Task: estimate the r2SCANh result for baddeleyite-type niobium(V) oxynitride (space group P21/c, #14).
Answer: magnetic moment 0.00 Bohr magnetons per atom

Task: estimate the DFT-r2SCAN result for Ca2(SO3)2·H2O (space group Pbcn, #60).
Answer: avg. Bader vol. (Ca) 11.9 Å3, avg. Bader vol. (H) 2.3 Å3, avg. Bader vol. (S) 12.6 Å3 and avg. Bader vol. (O) 16.4 Å3

Q: What does DFT-HSE06 give for Li3Cr2O5 (space group P-1)?
A: The calculated min. direct gap is 2.00 eV.

Q: What does DFT-r2SCAN give for Y3Ni13B2 (space group P6/mmm)?
A: The K0 is 170 GPa.